GeS₆SiSn [P2]
functional: PBE
volume of the conventional unit cell (9 atoms): 281.7 Å³

Cs₈F₄₈SbTa₇ [R3̄]
functional: r2SCAN
volume of the conventional unit cell (hexagonal axes): 3683 Å³
number of formula units Z: 3

AsCaClHg [R3̄m]
functional: r²SCAN+D4
volume of the conventional unit cell (hexagonal axes, Z = 6): 598.3 Å³

Pb3CdS4 [C2/m]
functional: HSE06
volume of the conventional unit cell: 400.4 Å³
number of atoms in the cell: 16

Al₂SeTe₂ [R3̄m]
functional: LDA
volume of the conventional unit cell (hexagonal axes): 370.6 Å³
number of formula units Z: 3

Au₄HfMn [C2/m]
functional: r²SCAN+rVV10
volume of the conventional unit cell (12 atoms): 209.1 Å³

Bi₄CdPb₂Zn [I4̄]
functional: PBEsol
volume of the conventional unit cell: 594.3 Å³
number of formula units Z: 2

NbV7Pd [Imm2]
functional: PBEsol
volume of the conventional unit cell (Z = 2): 244.9 Å³

Se₃TaTeW [Imm2]
functional: PBE+D3(BJ)
volume of the conventional unit cell: 521.3 Å³
number of formula units Z: 4

full-Heusler AlMn₂V
functional: r2SCAN
remark: doubtful
volume of the conventional unit cell (16 atoms): 222.0 Å³

In2Ga2AlSb5 [R3m]
functional: r²SCAN+SOC
volume of the conventional unit cell (hexagonal axes): 944.9 Å³
number of formula units Z: 3
volume per atom: 31.50 Å³

ZrNbV2Ge2 [P4mm]
functional: r2SCAN
volume of the conventional unit cell (6 atoms): 96.29 Å³
volume per atom: 16.05 Å³